Simulation summary

compound & space group & method & result \\
\hline
Li2BiAsSnS6 & P3 & DFT (LDA) & volume of the conventional unit cell (11 atoms) 220.8 Å³ \\
Ti2AuO & P63/mmc & DFT-r2SCAN & volume of the conventional unit cell (Z = 2) 107.8 Å³ \\
Sc3PdAg2 & P4/mmm & DFT-PBEsol & volume of the conventional unit cell 112.1 Å³; number of formula units Z 1 \\
BaAu2Ge2 & I4/mmm & DFT-r2SCAN & volume of the conventional unit cell 233.0 Å³; number of formula units Z 2; volume per atom 23.30 Å³ \\
EuCu4Sn2 & I4/mcm & DFT-r2SCAN & volume of the conventional unit cell 506.4 Å³; number of atoms in the cell 28; volume per atom 18.08 Å³ \\
Co2NiSi3 & C2/m & DFT-r2SCAN & volume of the conventional unit cell (12 atoms) 130.6 Å³ \\
In4GaAs2Sb3 & I-4m2 & DFT-r2SCAN & volume of the conventional unit cell 623.0 Å³; number of formula units Z 2 \\
Hg2SnGeP4 & I-4 & AM05 & volume of the conventional unit cell 380.1 Å³; number of formula units Z 2; volume per atom 23.76 Å³ \\
ZrCo2In & Fm-3m & DFT-PBEsol & volume of the conventional unit cell (16 atoms) 236.7 Å³; volume per atom 14.80 Å³ \\
YGa3 & Pm-3m & PET-OMat-S (machine-learned potential) & volume of the conventional unit cell (Z = 1) 79.11 Å³ \\
Zn2SiSe4 & I-4 & r2SCAN+rVV10 & volume of the conventional unit cell 319.5 Å³; number of formula units Z 2 \\
HfPtSSe3 & Pm & DFT (LDA) & volume of the conventional unit cell 122.4 Å³; number of atoms in the cell 6 \\